MACE-MPA-0+D3(BJ) (machine-learned potential) run on TiRuAl2 [No. 216] finished: cell volume = 228.3 Å³, number of formula units Z = 4, volume per atom = 14.27 Å³
r2SCAN+rVV10 run on RbI2 [No. 14] finished: volume of the conventional unit cell (12 atoms) = 588.8 Å³
r2SCAN run on Ir3Te5Se [No. 8] finished: conventional cell volume (18 atoms) = 421.9 Å³
r2SCAN run on KLaO2 [P63/mmc] finished: unit-cell volume (8 atoms) = 149.4 Å³
MACE-MPA-0 (machine-learned potential) run on Au2AgSn [Pm] (remark: doubtful) finished: unit-cell volume = 82.72 Å³, number of atoms in the cell = 4
r2SCAN+rVV10 run on PaUO4Cl2 [No. 2] finished: unit cell volume = 309.1 Å³, number of formula units Z = 2
r2SCAN run on FeIr2 [No. 71] finished: conventional cell volume = 81.36 Å³, number of formula units Z = 2, volume per atom = 13.56 Å³
PBEsol run on GaAlNP [P-4m2] finished: cell volume (Z = 2) = 120.6 Å³, volume per atom = 15.07 Å³
OFR2 run on AlW3 [No. 123] finished: unit cell volume (Z = 1) = 61.45 Å³
r2SCAN+rVV10 run on PbS2O3 [No. 61] finished: cell volume V = 786.7 Å³, number of atoms in the cell = 48
AM05 run on Rh2TiSn [I4/mmm] finished: cell volume V (8 atoms) = 121.6 Å³
MS-B86bl run on GaAl3As4 [No. 164] finished: unit cell volume (8 atoms) = 148.3 Å³
r2SCAN run on BaMgTi2O6 [No. 146] finished: cell volume (hexagonal axes, Z = 3) = 359.1 Å³
MACE-MPA-0 (machine-learned potential) run on BaAgGe3 [No. 107] finished: unit cell volume (Z = 2) = 238.2 Å³, volume per atom = 23.82 Å³
PBEsol run on MgCN2 (magnesium cyanamide) [No. 166] finished: unit cell volume (hexagonal axes) = 130.3 Å³, number of formula units Z = 3, volume per atom = 10.86 Å³
PBE run on CaPtAl2 [Cmcm] finished: volume of the conventional unit cell (Z = 4) = 321.9 Å³, volume per atom = 20.12 Å³
PBE+D3(BJ) run on InBNSb [No. 8] finished: unit cell volume = 145.4 Å³, number of formula units Z = 2
LDA run on altaite (lead telluride) finished: volume of the conventional unit cell = 256.5 Å³, number of atoms in the cell = 8, volume per atom = 32.06 Å³
PBEsol run on In4AlP2Sb3 [No. 160] finished: unit cell volume (hexagonal axes) = 905.5 Å³, number of atoms in the cell = 30, volume per atom = 30.18 Å³
BLYP run on BaY2O2 [No. 139] finished: unit-cell volume (10 atoms) = 293.6 Å³
PBEsol run on Ga3AlO6 [No. 8] finished: volume of the conventional unit cell (20 atoms) = 206.0 Å³
MACE-MPA-0 (machine-learned potential) run on HfZr2O6 [No. 164] finished: conventional cell volume = 101.3 Å³, number of atoms in the cell = 9
PBEsol run on ZrRu2Ge2 [No. 139] finished: unit cell volume = 163.6 Å³, number of formula units Z = 2
r2SCAN run on Th4Ni2C5 [No. 47] finished: conventional cell volume (Z = 1) = 174.7 Å³